First-principles data

Pd₉Ni₂LiTe₂ (P4/mmm, tetragonal)
functional: DFT-r2SCAN
remark: the magnetic order is undecided
magnetic moment: 0.1 μB/atom

ZrPuF₇ (P2₁, monoclinic)
functional: r²SCAN+U
magnetic moment: 0.6 μB/atom

Al₂Ni₁₀Y₅ (Imm2, orthorhombic)
functional: DFT-r2SCAN
magnetic moment: 0.0 μB/atom

Pd₂SrO₄ (I4₁/a, tetragonal)
functional: DFT-r2SCAN
magnetic moment: 0.3 μB/atom

TiHfTe₃ (P2₁/m, monoclinic)
functional: r²SCAN+rVV10
magnetic moment: 0.0 μB/atom

Cu2MnF8 (I-42m)
functional: r²SCAN+U
magnetic moment: 0.0 μB/atom

Cs2SnVCl6 (Fm-3m)
functional: r²SCAN+U+rVV10
magnetic moment: 0.0 μB/atom

VAlLa₃Se₇ (P6₃, hexagonal)
functional: r²SCAN+rVV10
magnetic moment: 0.0 μB/atom

Pd₉RhMn₂ (P4/mmm, tetragonal)
functional: DFT-r2SCAN
magnetic moment: 1.0 μB/atom

HfInPSe₆ (P1, triclinic)
functional: r²SCAN+rVV10
magnetic moment: 0.0 μB/atom

AlNiPd₂ (Fm-3m, cubic)
functional: DFT-r2SCAN
magnetic moment: 0.0 μB/atom

cubic OsBaO₃
functional: DFT-r2SCAN
magnetic moment: 0.0 μB/atom

VHf₂Se₄Te₂ (P3m1, trigonal)
functional: optB88-vdW
magnetic moment: 0.1 μB/atom

ikunolite (Bi₄S₃) (R-3m, rhombohedral)
functional: optB86b-vdW
magnetic moment: 0.0 μB/atom

WTi₁₀MgO₂₄ (Immm, orthorhombic)
functional: DFT-HSE06
magnetic moment: 0.0 μB/atom

Ga₄NbTi₅ (P4/mmm, tetragonal)
functional: DFT-r2SCAN
magnetic moment: 0.1 μB/atom

KCu₄P₃O₁₂ (P-1, triclinic)
functional: DFT-r2SCAN
magnetic moment: 0.0 μB/atom

Mn₃Sr₈N₈ (C2/m, monoclinic)
functional: DFT-r2SCAN
magnetic moment: 0.1 μB/atom

Ti4NbZn3 (Pmmm)
functional: DFT-r2SCAN
magnetic moment: 0.0 μB/atom

V₂OF₅ (P1, triclinic)
functional: r²SCAN+U
magnetic moment: 0.0 μB/atom

TaCr₃Na₃S₈ (C2/m, monoclinic)
functional: DFT-r2SCAN
magnetic moment: 0.1 μB/atom

YLa₅Ge₄ (P312, trigonal)
functional: DFT-r2SCAN
remark: the magnetic order is undecided
magnetic moment: 0.2 μB/atom

Zn₄O₇B₂ (F4₁32, cubic)
functional: DFT-r2SCAN
magnetic moment: 0.0 μB/atom

VSc₂Te₅ (C2/m, monoclinic)
functional: r²SCAN+rVV10
magnetic moment: 0.0 μB/atom